DyNd2Rb3Se6 (C2/m)
functional: HSE
remark: 4f levels left out
calculated direct band gap: 3.10 eV

AlPd2Ti2Sb (I-42d)
functional: HSE
calculated direct band gap: 0.86 eV
bandgap calculated with spin–orbit coupling (SOC): 0.85 eV
calculated direct band gap with SOC: 0.85 eV

C6H5Cl2NO (P2_1/c)
functional: HSE
calculated direct band gap: 3.11 eV
bandgap calculated with spin–orbit coupling (SOC): 3.06 eV

FeSeO4·H2O (C2/c)
functional: HSE
calculated direct band gap: 3.01 eV

BaTa2O6 (Fm-3m)
functional: r²SCAN
calculated direct band gap: 2.53 eV
experiment: BaTa2O6 (tetragonal, P4/mbm): band gap = 3.8 eV

InCs3SbAs (Ima2)
functional: HSE
calculated direct band gap: 1.21 eV
bandgap calculated with spin–orbit coupling (SOC): 1.14 eV

Ni5ZrO4(BO3)2 (Pmc21)
functional: r2SCAN+U
calculated direct band gap: 1.96 eV
bandgap calculated with spin–orbit coupling (SOC): 1.95 eV

HfTeS4 (P2/m)
functional: HSE
calculated direct band gap: 1.61 eV
bandgap calculated with spin–orbit coupling (SOC): 1.47 eV
calculated direct band gap with SOC: 1.51 eV

ReURbO6 (Imm2)
functional: HSE
calculated direct band gap: 0.85 eV

ZnSr2F6 (P2_1/c)
functional: HSE
calculated direct band gap: 7.78 eV
bandgap calculated with spin–orbit coupling (SOC): 7.77 eV

NbB5O10 (P2_1/c)
functional: HSE
calculated direct band gap: 5.20 eV
bandgap calculated with spin–orbit coupling (SOC): 5.20 eV

InNi2S3 (Pc)
functional: HSE
calculated direct band gap: 0.08 eV

TaAg3Te4 (P-43m)
functional: HSE
calculated direct band gap: 2.29 eV

V2TiSrO8 (C2/c)
functional: r²SCAN
calculated direct band gap: 2.91 eV

PbO2 (C2/m)
functional: HSE
calculated direct band gap: 0.84 eV
bandgap calculated with spin–orbit coupling (SOC): 0.77 eV
calculated direct band gap with SOC: 0.87 eV
experiment: PbO2 (β, P42/mnm): optical gap = 1.7 eV

CsCaPmCl6 (P-31c)
functional: HSE
remark: 4f levels left out
calculated direct band gap: 6.77 eV